Simulation summary

SevenNet-l3i5 (machine-learned potential) gives Nb2Mo (space group P4/mmm, tetragonal) a cell volume V of 104.8 Å³, a number of formula units Z of 2 and a volume per atom of 17.47 Å³.
DFT-LDA gives BiSbTe3 (space group R3m, rhombohedral) a cell volume V (hexagonal axes) of 483.7 Å³ and a number of formula units Z of 3.